DFT results

r2SCAN+rVV10 gives amorphous indium tin zirconium oxide (Sn/(In+Sn+Zr) = 0.31, Zr/(In+Sn+Zr) = 0.15) (remark: a learned potential made the glass; this method failed its lab check; its conductivities tend to be low) a Allen-Feldman thermal conductivity at 300 K of 0.828 W/(m K) and a thermal diffusivity at 300 K of 0.336 mm²/s.
r2SCAN+U gives barium magnesium molybdenum oxide (Ba3MgMo2O9) [C2] (remark: Some of its fitted couplings may be false, so none of these values can be relied on) a Curie Weiss temperature of 17 K.
DFT-r2SCAN predicts that Pd2HfSn [Pmmn] has a field gradient Vzz (Pd) of 2.15 ×10²¹ V/m², a field gradient's asymmetry (Pd) of 0.74, a quadrupole coupling size (Pd) of 34.3 MHz, a highest NQR line (Pd) of 9.47 MHz, a field gradient Vzz (Hf) of -7.06 ×10²¹ V/m² and a field gradient's asymmetry (Hf) of 0.37.
DFT-PBEsol predicts that In2Al5As6Sb [R3m] (+1.5% [1-100] uniaxial strain) has an energy relative to the unstrained cell of 1.227 meV/atom and a uniaxial stress, positive in tension of 1.181 GPa.